[RPBE] NbWMo (space group I4mm): conventional cell volume (6 atoms) = 101.2 Å³
[SCAN] Ti3Fe4Ga (space group P4/mmm): conventional cell volume = 99.11 Å³, number of formula units Z = 1